Ti₅Ge₃C (space group P6₃/mcm, no. 193)
functional: r²SCAN
mean imaginary part of the interband dielectric function from 800 to 2500 nm: 28

aluminum antimonide (space group P4₂/mnm, no. 136), p-type transport
functional: r²SCAN with spin–orbit coupling
remark: The undoped crystal's own electrons and holes change the coefficient by 10 μV/K or more up to 10¹⁸ per cm³ at 900 K, and the second set's often at heavier doping and lower temperature too. Those values hang on the gap, and on giving electrons and holes the same relaxation time. r2SCAN usually makes a gap too narrow. HSE06 gives these bands a gap of 1.12 eV
S (900 K, doping 1e+18 cm⁻³): 529 μV/K
S (900 K, doping 1e+19 cm⁻³): 396 μV/K
S (900 K, doping 1e+20 cm⁻³): 215 μV/K
S (900 K, doping 1e+21 cm⁻³): 88 μV/K

Sm₂OS₂ (space group P2₁/c, no. 14)
functional: r²SCAN
m_e*: 2.20 m_0

CaLa₂N (space group P3̄m1, no. 164)
functional: r²SCAN+rVV10
remark: metallic, and in good metals electrons carry most of the heat
B/G: 2.39
longitudinal wave velocity: 3.61 km s⁻¹
transverse elastic wave velocity v_t: 1.87 km s⁻¹
mean acoustic wave velocity: 2.09 km s⁻¹
Debye characteristic temperature: 201 K
minimum lattice thermal conductivity: 0.42 W m⁻¹ K⁻¹

Ba₂MgAu₃Sn₄ (space group P4̄m2, no. 115)
functional: r²SCAN
mean imaginary part of the interband dielectric function from 800 to 2500 nm: 23

LiTl₂MoCl₆ (space group R3̄m, no. 166)
functional: HSE
calculated band gap: 3.40 eV

C₁₅H₁₄O₅ (space group P2₁, no. 4)
functional: r²SCAN+rVV10 shifted to the HSE06 gap
principal refractive index at 589 nm (32° from a): 1.65
589 nm refractive index for polarization 43° off the c-axis: 1.72
refractive index along the b axis at 589 nm: 1.78

monolayer HfSe₂ stacked on monolayer PdSe₂
functional: HSE06 with r²SCAN's spin-orbit shift
calculated E_g(PdSe₂): 2.25 eV
calculated E_g(HfSe₂): 1.13 eV

CaMg4Ir (space group Pmma)
functional: r²SCAN
cell volume per atom: 23.1 Å3/atom

FePd9Bi2 (space group P4/mmm)
functional: r²SCAN
zz component of the Fe electric-field-gradient tensor in its principal axis system: -1.03 ×10²¹ V/m²
EFG asymmetry (Fe): 0.00
zz component of the Bi electric-field-gradient tensor in its principal axis system: 3.55 ×10²¹ V/m²
EFG asymmetry (Bi): 0.00
Bi quadrupolar coupling constant C_Q (absolute value): 36.2 MHz
max. NQR freq. (Bi): 6.04 MHz

CaZrO₃(010)/Pd(100) interface
functional: r²SCAN+rVV10
remark: an idealized interface; this method failed its lab check
inverse interfacial capacitance density in the optical limit: -1.9 m²/F
interface contribution to EOT (frozen ions): -0.7 Å

Ir3Ga (space group Cmmm)
functional: mBEEF
DOS within ~0.2 eV of E_F: 0.667 states/eV per atom
average electron speed at the Fermi level: 5.190 10⁵ m/s

double perovskite La₂ZnPtO₆
functional: GGA-PBEsol
lowest ω_opt(Γ) (< 0 if imaginary): 73.18 cm⁻¹

lithium perrhenate (space group P1̄, no. 2)
functional: r²SCAN
average Bader volume of Li: 3.2 Å³
average Bader volume of Re: 11.7 Å³
average Bader volume of O: 17.4 Å³

Rb₄As₃ (space group Cmcm, no. 63)
functional: r²SCAN+rVV10
distance to the convex hull: 3 meV/atom
cohesive energy: 2.34 eV per atom
density ρ: 3.74 g/cm3

CsLiMgS₂ (space group I4̄m2, no. 119)
functional: r²SCAN+rVV10
electron mass m* in the basal (ab) plane: 0.50 m_0
effective mass of electrons along the crystallographic c axis: 0.40 m_0

Ba₂AuIn₇ (space group P4mm, no. 99)
functional: r²SCAN
electron occupation of the 5p subshell per indium atom: 2.3
centre of gravity of the occupied In 5p states with respect to the Fermi energy: -2.80 eV

DyCo(CN)₆·4H₂O (space group Cmcm, no. 63)
functional: r²SCAN+rVV10
one-dimensional rms displacement of Dy atoms at 298 K: 0.091 Å
one-dimensional rms displacement of Co atoms at 298 K: 0.090 Å
one-dimensional rms displacement of C atoms at 298 K: 0.115 Å
one-dimensional rms displacement of O atoms at 298 K: 0.164 Å
one-dimensional rms displacement of N atoms at 298 K: 0.149 Å
one-dimensional rms displacement of H atoms at 298 K: 0.223 Å

BaSrBiI (space group R3m, no. 160), temperature: 300
functional: r²SCAN+rVV10
κ_L along c at room temperature (r2SCAN-BTE): 0.78 W m⁻¹ K⁻¹

SnZnSeTe (space group Pm, no. 6)
functional: HSE
remark: without LO-TO splitting
highest Γ-point phonon frequency: 233 cm⁻¹

ScCo4Pd (space group F-43m)
functional: r²SCAN
enthalpy of formation: -0.21 eV per atom

K₄Pa₃PuTe₈ (space group R3̄m, no. 166)
functional: r²SCAN+rVV10
density of states at the Fermi level with spin-orbit coupling: 0.52 per eV per atom

BiAsO₃ (space group P2₁/c, no. 14)
functional: r²SCAN
distance to the convex hull: 52 meV/atom
cohesive energy: 4.03 eV per atom
density ρ: 6.84 g/cm3
formation enthalpy with spin-orbit coupling: -1.198 eV per atom

BaPd2P4 (space group I4/mmm)
functional: RPA@r²SCAN
enthalpy of formation: -0.68 eV per atom